First-principles data

We ran r2SCAN+rVV10 on CsCu2Mn3Te6 (C2/m, no. 12) and found that its copper 3d density of states at the Fermi energy per eV per copper atom is 0.16, its manganese 3d density of states at the Fermi energy per eV per manganese atom is 0.21, its tellurium 5s density of states at the Fermi energy per eV per tellurium atom is 0.009 and its tellurium 5p density of states at the Fermi energy per eV per tellurium atom is 0.55.
We ran HSE06+D3 on C6H8N10O10 (P-1) (+0.5% biaxial strain in the (001) plane) and found that its largest H–ligand distance in the first coordination shell is 1.028 Å and its strain perpendicular to the (001) plane is -0.896 %.
We ran DFT (r2SCAN) on CrO5Sr2 (C2/m, no. 12) and found that its m*_DOS (electrons) is 15 mₑ, its Nc at 300 K is 1.5e+21 cm^-3, its energy separation to the next conduction band is 0.00 eV, its effective hole mass is 2.9 mₑ, its hole DOS mass mdh is 5.5 mₑ and its VB effective density of states at 300 K is 3.2e+20 cm^-3.
We ran HSE06+BSE on BaF6Pb (R-3m, no. 166) and found that its EB of the lowest-lying direct exciton is 2.020 eV, its first bright exciton energy EX is 3.898 eV and its n_BSE(589 nm) is 1.701.
We ran DFT (r2SCAN) on B6Nb2Y (P6/mmm, no. 191) and found that its unscreened plasma frequency is 5.93 eV, its square root of the mean-square Fermi velocity is 7.77 ×10⁵ m/s, its ρ0 × λ is 11.2 ×10⁻¹⁶ Ω m², its min. plasma freq. is 5.64 eV, its maximum plasma frequency is 6.07 eV and its ρλ along the most favorable axis is 10.9 ×10⁻¹⁶ Ω m².
When SrLaAg4 (Immm) is calculated with DFT (r2SCAN), the average Bader charge of Sr is 1.39 e, the average Bader charge of La is 1.50 e and the average Bader charge of Ag is -0.72 e.
When La2GeO2S3 (Pnma) is calculated with r2SCAN+SOC, the spin splitting of the valence band is 0.00 meV, the valence-band spin-splitting strength αv is 0.00 eV Å, the SOC-induced conduction-band spin splitting is 0.00 meV and the conduction band spin splitting parameter αc is 0.00 eV Å.
We ran r2SCAN with HSE06 band edges on Zn on As's site in CaZn2As2 (P-3m1) (in the growth that favours it most) and found that its formation energy at the VBM for charge state +1 is 1.86 eV, its formation energy at the VBM for charge state 0 is 2.18 eV, its formation energy at the VBM for charge state -1 is 2.74 eV, its formation energy at the VBM for charge state -2 is 3.66 eV and its formation energy at the VBM for charge state -3 is 4.88 eV.
When FeZr2 (Pnma, no. 62) is calculated with DFT (r2SCAN), the resistivity × MFP, worst axis is 37.3 ×10⁻¹⁶ Ω m².
When La8MgN5 (C2/m, no. 12) is calculated with DFT (r2SCAN), the density ρ is 6.07 g cm⁻³.
We ran hybrid DFT (HSE06) on Al3InP4 (P-43m, no. 215) and found that its calculated band gap Eg is 2.41 eV.
We ran DFT (r2SCAN) on double perovskite Ba2O6OsY and found that its average on-site harmonic force constant for barium is 85 N/m, its average on-site harmonic force constant for yttrium is 263 N/m, its average on-site harmonic force constant for osmium is 636 N/m and its average on-site harmonic force constant for oxygen is 179 N/m.
When Zr2ON2 (P1) is calculated with DFT (r2SCAN), the hole effective mass along a direction 4° from [101] is 1.0 mₑ, the hole effective mass along a direction 11° from [011] is 1.8 mₑ and the hole effective mass along a direction 11° from [110] is 5.1 mₑ.
We ran r2SCAN+rVV10 on GaB2N2As (Fmm2) (on the lattice of AlB2N2As) and found that its average nearest-neighbor distance ⟨dNN⟩ is 1.613 Å and its mean bond length between the Ga site and its 2 nearest neighbours is 1.937 Å.
We ran r2SCAN+rVV10 on Br3Eu2SbSr (P4/mmm, no. 123) and found that its electronic density of states at the Fermi level N(EF) is 0.016 per eV per atom.
We ran hybrid DFT (HSE06) on HI2Pr (R3m, no. 160) (remark: 4f levels left out) and found that its calculated Eg (direct) is 3.92 eV, its calculated band gap with SOC is 3.49 eV and its calculated smallest same-k valence-to-conduction gap with SOC is 3.76 eV.
We ran SG4 on Ag6BiNi3Sn2 (P3m1, no. 156) and found that its DOS near EF (about ±0.4 eV) is 0.445 states/eV per atom.
We ran DFT (r2SCAN) on Ni2Sc5Si (I4/mcm, no. 140) and found that its volume-specific absorption cross-section σ_abs/V of a small sphere in H₂O (400–700 nm) is 18 μm²/μm³ and its volume-specific absorption cross-section σ_abs/V of a small sphere in H₂O (700–1350 nm) is 5.7 μm²/μm³.
We ran DFT (r2SCAN) on Al3Pt4Zr (R-3m, no. 166) and found that its average Bader volume per Zr atom is 13.6 Å³, its average Bader volume per Pt atom is 24.3 Å³ and its average Bader volume per Al atom is 5.1 Å³.
When MgAgZn (P-6m2) is calculated with DFT (r2SCAN), the real part of the dielectric constant at a wavelength of 633 nm is -15 and the imaginary dielectric function ε2(633 nm) is 12.
We ran DFT (r2SCAN) on Ge substituting for Ga (4-fold site) in KGa3 (F222) (1 in 18) and found that its lattice parameter a is 8.721 Å, its unit-cell parameter b is 8.896 Å, its lattice parameter c is 14.73 Å, its average bond length at the dopant site (4 nearest neighbors) is 2.498 Å and its change in average atomic volume is -0.068 %.
When the InLaNi2(101) surface (Pmma, no. 51) (outermost layer La, subsurface Ni) is calculated with DFT (r2SCAN), the WF is 2.65 eV.
When a Cl-for-O substitution (ClO) in α-BaO8P2Sn (Wyck. 4i, x/a = 0.31, y/b = 0, z/c = 0.88) is calculated with r2SCAN with HSE06 band edges, the 0–0 transition energy for hole capture starting from charge state -1 is 4.01 eV, the Franck–Condon relaxation energy on hole trapping by the -1 charge state is 1.73 eV, the avg. phonon energy (h⁺ capture at q = -1) is 61 meV, the lower bound on the Huang–Rhys factor S for hole capture in charge state -1 is 28.4, the ΔEb (classical, nonradiative hole capture, q = -1) is 0.75 eV and the emission peak energy for radiative hole capture in charge state -1 is 2.28 eV.
We ran DFT (r2SCAN) on Fe2La2O3S2 (I4/mmm, no. 139) and found that its B/G is 1.90, its longitudinal sound velocity vL is 5.31 km s⁻¹, its shear wave velocity is 2.96 km s⁻¹, its Debye sound velocity vD is 3.29 km s⁻¹, its characteristic Debye temperature Θ is 387 K and its minimum phonon thermal conductivity is 0.97 W m⁻¹ K⁻¹.
When Ac6O12Pu (R-3, no. 148) is calculated with r2SCAN+U, the n(Ac 6d) per atom summed over filled states is 1.1, the occupied Ac 6d band centre relative to the VBM is -2.01 eV, the n(Ac 5f) per atom summed over filled states is 0.4, the occupied Ac 5f band centre relative to the VBM is -1.38 eV, the n(Pu 6d) per atom summed over filled states is 1.6 and the occupied Pu 6d band centre relative to the VBM is -3.24 eV.
When C15H15CuNO5 (P21, no. 4) is calculated with r2SCAN+rVV10 shifted to the HSE06 gap, the lowest photon energy with direct absorption coefficient α_dir ≥ 1 μm⁻¹ is 4.29 eV, the calculated absorption onset relative to the band gap is 0.90 eV, the lowest photon energy with direct absorption coefficient α_dir ≥ 10 μm⁻¹ is 4.33 eV, the optical absorption coefficient for vertical transitions at a wavelength of 589 nm is 0.00 per μm and the ideal solar cell efficiency for a 0.5 μm thick absorber with direct absorption only is 0.1 %.
When GeSi7 (I-42m, no. 121) is calculated with DFT (r2SCAN), the frequency of the lowest Γ-point optical mode (negative values denote imaginary frequencies) is 138.9 cm-1.
When Ca2TiNbO6 (P21/m) is calculated with r2SCAN+U, the modulus of rigidity (G) is 88.5 GPa, the elastic modulus is 226 GPa, the Poisson ratio is 0.27, the density ρ is 4.43 g cm⁻³, the bulk modulus −V(∂P/∂V) is 166 GPa and the universal anisotropy index (5G_V/GR + KV/KR − 6) is 0.15.
We ran r2SCAN+U+rVV10 on CrO(PO4) (Pnma) and found that its maximum atomic magnetic moment μ_max is 0.83 Bohr magnetons, its magnetisation μ0M is 0.00 T and its FM stabilisation energy against the most favourable competing order is -6 meV per magnetic atom.
When the PbSn3Te4(110) surface (Cmmm, no. 65) (outermost layer a half layer of PbSn, subsurface 2 Te) is calculated with r2SCAN+rVV10, the direction-averaged surface stress (tensile positive) is 0.1 N/m.
We ran r2SCAN shifted to the HSE06 gap+SOC on hcp Xe (P63/mmc) and found that its static index of refraction (electronic only) is 1.56, its optical dielectric constant is 2.42, its refractive index at 589 nm is 1.57, its long-wavelength refractive-index anisotropy is 0.000, its double refraction for 589 nm light is 0.000 and its Abbe number Vd is 48. As measured, Xe (solid, Fm-3m) has a refractive index of 1.49 (40 K) and an electronic permittivity of 2.22 (low-frequency optical dielectric constant of bulk solid).
When Au4Ga3La2Sb (P-4m2, no. 115) is calculated with DFT (r2SCAN), the resistivity × MFP, worst axis is 29.8 ×10⁻¹⁶ Ω m².